With HSE06, we obtain for Be2ZnS3 (I-4m2, #119) a unit cell volume of 192.7 Å³, a number of atoms in the cell of 12 and a volume per atom of 16.06 Å³. With MS0, we obtain for Sn2La4Ca2CN (I4/mmm, #139) a unit cell volume (Z = 2) of 527.9 Å³. Calculations on NaAcTe2 (Fm-3m) with r2SCAN+rVV10 yield a unit cell volume of 509.8 Å³ and a number of formula units Z of 4. Calculations on Ir2Ta2Ca (I4/mmm, #139) with r2SCAN yield a unit cell volume (Z = 2) of 205.6 Å³ and a volume per atom of 20.56 Å³. With PET-OMat-S+D3(BJ) (machine-learned potential), we obtain for InAlPAs (Pm, #6) a unit cell volume (8 atoms) of 192.1 Å³ and a volume per atom of 24.01 Å³. Calculations on TlPF6 (R-3m, #166) with LDA yield a unit cell volume (hexagonal axes, Z = 3) of 318.3 Å³ and a volume per atom of 13.26 Å³. With HSE06, we obtain for Mo8RuMg23O48 (P1, #1) a unit cell volume of 834.4 Å³ and a number of formula units Z of 1. Calculations on IrCo3Ti4La2 (Amm2, #38) with r2SCAN yield a unit cell volume of 364.7 Å³ and a number of atoms in the cell of 20. Calculations on Al2SeS (Pmn21, #31) with RPBE yield a unit cell volume of 211.9 Å³ and a number of formula units Z of 2. With PET-MAD-S 1.6 (machine-learned potential), we obtain for BiPtSe (Pmn21, #31) a unit cell volume (6 atoms) of 144.2 Å³. With r2SCAN+rVV10, we obtain for TcO4Se (P21/m, #11) a unit cell volume of 146.2 Å³ and a number of atoms in the cell of 12. With HSE12s, we obtain for Au3In (Pmmn) a unit cell volume of 147.5 Å³, a number of atoms in the cell of 8 and a volume per atom of 18.44 Å³.